Simulation summary

hybrid DFT (HSE06) gives radium lead oxide (Ra2PbO4) in I4/mmm, No. 139 a computed direct band gap of 2.83 eV, a computed E_g (with SOC) of 2.12 eV and a computed SOC-corrected minimum direct gap of 2.76 eV. hybrid DFT (HSE06) gives rubidium sodium cerium fluoride (Rb3Na2CeF9) in P-3m1, No. 164 a computed direct band gap of 3.26 eV and a computed E_g (with SOC) of 3.18 eV. hybrid DFT (HSE06) gives Ag2GeTe2Se in Cmc21, No. 36 a computed direct band gap of 0.69 eV. hybrid DFT (HSE06) gives MoNaSiO5 in C2/c, No. 15 a computed direct band gap of 1.30 eV. r2SCANh predicts that lithium niobium molybdenum oxide (LiNbMoO6) in P-421m, No. 113 has a computed direct band gap of 3.37 eV and a crystal density of 4.84 g/cm^3. hybrid DFT (HSE06) gives Cu2FeGaS4 in P2221 a computed direct band gap of 1.67 eV and a computed E_g (with SOC) of 1.63 eV. hybrid DFT (HSE06) gives thallium rhenium chloride (Tl2ReCl6) in Fm-3m, No. 225 a computed direct band gap of 3.03 eV. hybrid DFT (HSE06) predicts that Sr4N2IBr in R-3m, No. 166 has a computed direct band gap of 2.88 eV, a computed E_g (with SOC) of 2.87 eV and a computed SOC-corrected minimum direct gap of 2.87 eV. hybrid DFT (HSE06) gives Zn3SbI2Cl in Pm, No. 6 a computed direct band gap of 1.57 eV. hybrid DFT (HSE06) gives C13H16N4O5 in Cc, No. 9 a computed direct band gap of 3.95 eV and a computed E_g (with SOC) of 3.95 eV. hybrid DFT (HSE06) gives calcium cadmium tin fluoride (CaCdSnF6) in P312, No. 149 a computed direct band gap of 4.54 eV, a computed E_g (with SOC) of 4.37 eV and a computed SOC-corrected minimum direct gap of 4.52 eV. hybrid DFT (HSE06) gives CuFeIrO6 in P-31c a computed direct band gap of 0.67 eV. hybrid DFT (HSE06) predicts that MgLa2Te3Se in Pnma, No. 62 has a computed direct band gap of 2.57 eV and a crystal density of 4.82 g/cm^3. hybrid DFT (HSE06) gives samarium hafnium fluoride (SmHfF7) in P21/c, No. 14 (remark: 4f levels left out) a computed direct band gap of 9.42 eV. r2SCAN+rVV10 predicts that In2TeS2 in I41md, No. 109 has a computed direct band gap of 2.03 eV. r2SCAN+rVV10 predicts that ScAgP2S6 in P-31c, No. 163 has a computed direct band gap of 2.17 eV. DFT (r2SCAN) predicts that PrBa2SbO6 in Fm-3m, No. 225 (remark: 4f levels left out) has a computed direct band gap of 4.80 eV, a computed E_g (with SOC) of 4.79 eV and a computed SOC-corrected minimum direct gap of 4.79 eV. hybrid DFT (HSE06) predicts that cesium sodium thallium bromide (CsNaTlBr3) in P21/m, No. 11 has a computed direct band gap of 4.37 eV, a computed E_g (with SOC) of 3.85 eV and a computed SOC-corrected minimum direct gap of 3.95 eV. hybrid DFT (HSE06) predicts that AuSiAs in R3m has a computed direct band gap of 1.97 eV, a computed E_g (with SOC) of 1.11 eV and a computed SOC-corrected minimum direct gap of 1.75 eV. hybrid DFT (HSE06) predicts that MgSnI4 in C2/m has a computed direct band gap of 2.82 eV, a computed E_g (with SOC) of 2.48 eV and a computed SOC-corrected minimum direct gap of 2.66 eV. hybrid DFT (HSE06) gives magnesium zinc oxide (Mg2ZnO3) in Immm, No. 71 a computed direct band gap of 5.38 eV. hybrid DFT (HSE06) predicts that Cr2XeF10 in P-1, No. 2 has a computed direct band gap of 2.65 eV and a computed E_g (with SOC) of 2.65 eV. hybrid DFT (HSE06) gives magnesium aluminum chromium sulfide (MgAlCrS4) in Imma, No. 74 a computed direct band gap of 3.03 eV. hybrid DFT (HSE06) gives FeSi-type osmium monosilicide a computed direct band gap of 1.19 eV, a computed E_g (with SOC) of 0.77 eV and a computed SOC-corrected minimum direct gap of 0.83 eV. Experiment gives it a band gap of 0.34 eV (cubic FeSi type, 300 K) and a band gap of 0.34 eV (cubic). hybrid DFT (HSE06) predicts that WOI3 in P42/mnm, No. 136 has a computed direct band gap of 1.12 eV. hybrid DFT (HSE06) predicts that Cu2GeTe3 in Cc has a computed direct band gap of 0.31 eV and a computed E_g (with SOC) of 0.00 eV. DFT (r2SCAN) gives chalcopyrite ZnSiP2 in I-42d a computed direct band gap of 1.55 eV. In experiments on it, the smallest direct gap is 2.96 eV (298 K). r2SCAN+rVV10 predicts that PuCl4 (plutonium(IV) chloride) in P2/c, No. 13 has a computed direct band gap of 0.99 eV and a computed E_g (with SOC) of 1.00 eV. hybrid DFT (HSE06) predicts that Li4Ba3Si2N6 in C2/m has a computed direct band gap of 2.71 eV and a computed E_g (with SOC) of 2.66 eV. GW (G0W0 from r2SCAN) predicts that HfZrO4 (hafnium zirconate) in P4/nbm, No. 125 has a computed direct band gap of 5.96 eV, a quasiparticle residue at the top of the valence band of 0.78, a quasiparticle residue at the bottom of the conduction band of 0.82, a computed E_g (with SOC) of 5.87 eV and a computed SOC-corrected minimum direct gap of 5.94 eV. DFT (r2SCAN) predicts that barium samarium indium selenide (Ba2SmInSe5) in Cmc21, No. 36 (remark: 4f levels left out) has a computed direct band gap of 1.57 eV. hybrid DFT (HSE06) gives C17H12N2O in P-1 a computed direct band gap of 2.80 eV and a computed E_g (with SOC) of 2.78 eV.